Computed values

Q: What does r2SCAN+rVV10 give for Tl₃PaPu₂Te₆ (space group C2/m, no. 12)?
A: The energy of formation is -0.97 eV per atom.

Q: What does r2SCAN+U give for Sr₃ZnCoO₆ (space group R3̄c, no. 167)?
A: The energy of formation is -2.34 eV per atom.

Q: What does r2SCAN+rVV10 give for Ba₆AuO₂ (space group C2/c, no. 15)?
A: The energy of formation is -1.38 eV per atom.

Q: What does DFT-r2SCAN give for CsCeZnSe2S (space group Cmcm)?
A: The energy of formation is -1.69 eV per atom.

Q: What does optB88-vdW give for HfZrTiN₃ (space group P2₁/m, no. 11) (remark: doubtful: it includes the strain energy of another functional's geometry)?
A: The energy of formation is -2.02 eV per atom.

Task: estimate the DFT-PBEsol result for HfNbN₂ (space group Fd3̄m, no. 227).
Answer: energy of formation -1.54 eV per atom

Task: estimate the MACE-MPA-0+D3(BJ) (machine-learned potential) result for Mg₂SnSiN₄ (space group I4̄, no. 82).
Answer: energy of formation -0.90 eV per atom

Q: What does DFT-r2SCAN give for Mn₅Se₈ (space group P3̄m1, no. 164)?
A: The energy of formation is -0.73 eV per atom.

Q: What does DFT-r2SCAN give for MnFeN₂ (space group P4̄m2, no. 115)?
A: The energy of formation is -0.32 eV per atom.

Q: What does rVV10 give for Cs₂ZnGe₃Te₈ (space group P2₁2₁2₁, no. 19)?
A: The energy of formation is -0.40 eV per atom.

Task: estimate the r2SCAN+rVV10 result for Y₂GeTe₄ (space group Cm, no. 8).
Answer: energy of formation -1.20 eV per atom

Task: estimate the DFT-PBEsol result for MgCd2ZnS2O2 (space group Pm).
Answer: energy of formation -1.20 eV per atom

Task: estimate the DFT-r2SCAN result for Y₂Zr₃Si₄ (space group P2₁/c, no. 14).
Answer: energy of formation -0.94 eV per atom

Task: estimate the DFT-PBEsol result for MgPb₂Zn₂Se₅ (space group I4̄m2, no. 119).
Answer: energy of formation -0.57 eV per atom

Q: What does DFT-HSE06 give for FeIr₂Rh (space group I4̄m2, no. 119) (remark: doubtful: it includes the strain energy of another functional's geometry)?
A: The energy of formation is -0.19 eV per atom.

Task: estimate the DFT-r2SCAN result for W2Co5Ir (space group Amm2).
Answer: energy of formation 0.01 eV per atom

Q: What does DFT-r2SCAN give for Cd₂HgSeTe₂ (space group Cm, no. 8)?
A: The energy of formation is -0.49 eV per atom.

Task: estimate the DFT-r2SCAN result for Rb₂PbW₃O₁₂ (space group R3̄m, no. 166).
Answer: energy of formation -2.12 eV per atom

Task: estimate the DFT-r2SCAN result for LaYAl₆ (space group P6̄m2, no. 187).
Answer: energy of formation -0.46 eV per atom

Q: What does DFT-r2SCAN give for In₂GaAl₂N₅ (space group R3m, no. 160)?
A: The energy of formation is -0.70 eV per atom.

Q: What does r2SCAN+rVV10 give for PbSnTe₂ (space group R3m, no. 160)?
A: The energy of formation is -0.33 eV per atom.

Q: What does DFT-HSE06 give for Ga₃Al₂P₄As (space group R3m, no. 160) (remark: doubtful: it includes the strain energy of another functional's geometry)?
A: The energy of formation is -0.58 eV per atom.

Task: estimate the N12 result for MgAc₂O₄ (space group I4/mmm, no. 139).
Answer: energy of formation -3.10 eV per atom

Q: What does SevenNet-l3i5 (machine-learned potential) give for Mg₂AsSb₃ (space group Cmc2₁, no. 36)?
A: The energy of formation is -0.03 eV per atom.

Task: estimate the r2SCAN+D3(BJ) result for Hf2NbTe6 (space group P-31m) (P-31m order with 33% unlike pairs).
Answer: energy of formation -0.80 eV per atom

Q: What does DFT-PBEsol give for LiHfPtGa (space group F4̄3m, no. 216)?
A: The energy of formation is -0.85 eV per atom.

Q: What does DFT-r2SCAN give for Nb₂Ru₂CN (space group Pm, no. 6)?
A: The energy of formation is -0.25 eV per atom.

Q: What does r2SCAN+U give for FeSiO₃ (ferrous metasilicate) (space group Pbca, no. 61)?
A: The energy of formation is -2.48 eV per atom.
In the lab, FeSiO3 (Pbca) shows a formation enthalpy of -1194 kJ/mol (ferrosilite, 298 K).

Q: What does DFT (LDA) give for Sc₃Te₄ (space group C2/m, no. 12) (remark: doubtful: it includes the strain energy of another functional's geometry)?
A: The energy of formation is -1.29 eV per atom.

Task: estimate the r2SCAN+rVV10 result for tetragonal CsPb2Br5 (space group I4/mcm).
Answer: energy of formation -1.34 eV per atom

Q: What does MACE-MPA-0 (machine-learned potential) give for HfMnIr₂Co₂Al₂ (space group P4̄m2, no. 115)?
A: The energy of formation is -0.62 eV per atom.

Q: What does DFT-PBEsol give for Sr₅N₂Se₂ (space group C2/m, no. 12)?
A: The energy of formation is -1.21 eV per atom.